First-principles data

hybrid DFT (HSE06) predicts that ZrSi2 (zirconium disilicide) (space group P6222) has a cell volume (Z = 3) of 148.0 Å³.
DFT (r2SCAN) gives Si4 Ti3 W1 (space group Pmm2) a cell volume V of 118.0 Å³ and a number of formula units Z of 1.
DFT (r2SCAN) predicts that SrSnPb2 (space group P4/mmm) has a unit cell volume (Z = 1) of 122.0 Å³.
r²SCAN+U predicts that Ba1 Gd1 K1 Mo3 O12 (space group C2) has a volume of the conventional unit cell (72 atoms) of 1090 Å³ and a volume per atom of 15.14 Å³.